DFT results

crystal; symmetry; theory; remark; Pugh's ductility index (B/G); longitudinal acoustic velocity [km/s]; v_t [km/s]; average acoustic velocity [km/s]; θ_Debye [K]; lower limit of lattice thermal conductivity [W/mK]
bismuth titanate; C2/m; DFT-r2SCAN; -; 2.09; 4.34; 2.34; 2.62; 332; 0.91
C12H14N2O6P2Zn; P-1; r²SCAN+rVV10; -; 1.87; 4.52; 2.52; 2.81; 397; 1.2
Cs2Cu3SnF12; R-3m; DFT-r2SCAN; -; 2.03; 3.82; 2.08; 2.32; 271; 0.68
LaScO2S; P4mm; DFT-r2SCAN; -; 2.48; 5.83; 2.99; 3.35; 378; 0.94
SnNb3O6; P6_3/mcm; DFT-r2SCAN; metallic, and in good metals electrons carry most of the heat; 2.13; 5.89; 3.17; 3.53; 435; 1.2
Heusler PrAg2In; -; DFT-r2SCAN; metallic, and in good metals electrons carry most of the heat; 3.33; 3.53; 1.63; 1.84; 194; 0.47
La3Ru4P4; Immm; DFT-r2SCAN; metallic, and in good metals electrons carry most of the heat; 2.41; 5.29; 2.73; 3.06; 344; 0.85
Sr3Zn8; Immm; DFT-r2SCAN; metallic, and in good metals electrons carry most of the heat; 2.35; 3.70; 1.93; 2.16; 227; 0.52